First-principles data

When AuIrF6 (space group P-1) is calculated with HSE06 hybrid DFT, the maximum magnitude of the atomic-sphere moment μ(Au) is 0.59 μ_B, the maximum magnitude of the atomic-sphere moment μ(Ir) is 0.56 μ_B and the maximum magnitude of the atomic-sphere moment μ(F) is 0.11 μ_B.
We ran r2SCAN meta-GGA on LaYS3 (space group P21/m) and found that its bulk/shear modulus ratio is 2.08, its longitudinal sound velocity is 5.31 km/s, its vt is 2.87 km/s, its average sound speed v_avg is 3.21 km/s, its characteristic Debye temperature Θ is 331 K and its minimum lattice thermal conductivity is 0.74 W/(m·K).
We ran AM05+U+SOC on cesium vanadium trichloride (space group P6₃/mmc, #194) (+1.5% (0001) biaxial strain) and found that its maximum absolute site-resolved orbital moment m_orb is 0.038 μ_B.
When BaSr₄O₅ (space group C2/m, #12) is calculated with diffusion Monte Carlo on cohesion (with LDA's fixed nodes, against r2SCAN+rVV10), the ΔE_coh (DMC − DFT) is -0.28 eV/atom.
We ran r2SCAN meta-GGA on BaNb₂F₁₂ (space group P1, #1) (remark: signs depend on the cell's orientation) and found that its second-order non-linear optical coefficient d33 is 0.40 pm/V, its second-order non-linear optical coefficient d22 is -0.25 pm/V, its second-order non-linear optical coefficient d32 is 0.16 pm/V, its second-order non-linear optical coefficient d16 is 0.10 pm/V, its second-order non-linear optical coefficient d13 is 0.09 pm/V and its second-order non-linear optical coefficient d23 is -0.09 pm/V.
When Al_Zn in BaZn₂(AsO₄)₂ (space group P2₁/c, #14) (at (0.08, 0.69, 0.06) on a 4e lattice site) is calculated with DD-RSH-CAM, the (−/+) charge transition level above the VBM is 6.68 eV and the (−/+) charge transition level below the CBM is 1.17 eV.
When Sr₂LaF₈ (space group Immm, #71) is calculated with r2SCAN meta-GGA, the me*[010] is 2.0 m_e.
We ran an optimally tuned hybrid (PBE-based) on rutile SnO2 (space group P42/mnm) and found that its tuned SR EXX fraction is 25.3 % and its WF spread Ω for the orbital used to tune the hybrid is 0.88 Å².
We ran r2SCAN+U on Na₄Cr₃VO₈ (space group R3̄m, #166) and found that its conduction-band effective mass parallel to the ab plane is 7.2 m_e and its electron m* (∥ c) is 33 m_e.
We ran HSE06 hybrid DFT on LiSr₄Mo₃O₁₂ (space group Im3̄m, #229) and found that its calculated band gap is 1.6 eV.
We ran r2SCAN shifted to the HSE06 gap on Ba₂SrIn₂O₆ (space group I4/mmm, #139) and found that its refractive index for 589 nm light polarised normal to the c axis is 2.05 and its c-axis refractive index at 589 nm is 2.01.
When Y₂Rh₃IrSi₄ (space group P4̄m2, #115) is calculated with r2SCAN meta-GGA, the avg. Bader vol. (Y) is 14.6 Å3, the avg. Bader vol. (Rh) is 18.8 Å3, the avg. Bader vol. (Ir) is 22.3 Å3 and the avg. Bader vol. (Si) is 13.7 Å3.
We ran r2SCAN+rVV10 with HSE06 band edges on Ni_Mg in MgCd₃Se₄ (space group P4̄3m, #215) and found that its E_ZPL (electron capture, initial charge +1) is 1.68 eV, its reorganisation energy λ for electron capture by a centre of charge +1 is 0.28 eV, its average phonon energy for electron capture in charge state +1 is 20 meV, its S (Huang–Rhys, lower bound) for e⁻ capture at q = +1 is 13.8, its classical nonradiative multiphonon (NMP) barrier for electron capture in charge state +1 is 1.77 eV and its photoluminescence peak energy for radiative recombination of a conduction-band electron with the defect in charge state +1 is 1.40 eV.
We ran r2SCAN+rVV10 on tetragonal TaO₂ (100) grown on rhombohedral HgIn (011̄2) and found that its W_sep is 0.55 J m⁻², its shortest nearest-neighbour distance across the interface is 2.30 angstrom and its contact potential difference Φ(TaO₂) − Φ(HgIn) is 0.85 eV.
We ran r2SCAN meta-GGA on pyrochlore iridate Y₂Ir₂O₇ and found that its relative volume increase due to zero-point motion is 0.64 % of volume, its 300 K volume is 12.05 Å3/atom, its density at 300 K is 8.45 g cm⁻³, its static bulk modulus B0 is 216 GPa, its inverse compressibility at 0 K is 211 GPa and its inverse compressibility at 300 K is 208 GPa.
We ran DFT-LDA on Sb_Se (site 3 of 3) in Cd₅ZnS₃Se₃ (space group R3, #146) (site fraction 1/12) (remark: doubtful: the moment doesn't fit the electron count, so bands are partly filled on this k-mesh) and found that its total spin moment per cell is 0.772 μ_B and its maximum spin magnetic moment on a single atom is 0.139 μ_B.
When lanthanum aluminum oxide glass (La₀.₈₈Al₀.₁₂O₁.₅) is calculated with r2SCAN+rVV10 (remark: a learned potential made the glass; this method failed its lab check; its conductivities tend to be low), the κAF at 300 K is 0.718 W/(m·K) and the thermal diffusivity coefficient at 300 K is 0.342 mm²/s.
We ran r2SCAN meta-GGA on La4ZnC (space group C2/c) and found that its La 5d PDOS at EF (states/eV/La atom) is 0.93, its La 4f PDOS at EF (states/eV/La atom) is 0.088, its Zn 3d PDOS at EF (states/eV/Zn atom) is 0.011 and its C 2p PDOS at EF (states/eV/C atom) is 0.21.
When Hf4N (space group Cmmm) (on the lattice of Ti4N) is calculated with HSE06 hybrid DFT (remark: without LO-TO splitting), the highest optical phonon frequency at Γ is 717 cm⁻¹.
When La3InO6 (space group Cmc21) is calculated with r2SCAN meta-GGA, the per-axis rms displacement of La atoms from equilibrium at 0 K is 0.033 angstrom, the per-axis rms displacement of In atoms from equilibrium at 0 K is 0.036 angstrom and the per-axis rms displacement of O atoms from equilibrium at 0 K is 0.060 angstrom.
We ran r2SCAN meta-GGA on interstitial Li in amorphous La2Si2O7 (mean over sites, Fermi level at the valence band's top, against bcc Li) (remark: the same calculation in HSE06 failed its lab check; a learned potential made the glass) and found that its E_form for charge state +1 is -4.04 eV and its E_form for charge state 0 is 0.08 eV.
When SnTaGe₂ (space group Pmc2₁, #26) is calculated with HSE06 hybrid DFT, the calculated band gap is 0.0 eV.
When Be on Ga's site next to Mg on Ga's site in β-Ga2O3 (space group C2/m) is calculated with HSE06 hybrid DFT (remark: the host may rearrange around Be_Ga–Mg_Ga(+1)), the defect magnetic moment μ in the q = +1 state is 1 μ_B.
When a two-dimensional (2D) nanosheet of GeBiSbS₄ is calculated with optB88-vdW, the CBM depth below vacuum is 5.0 eV.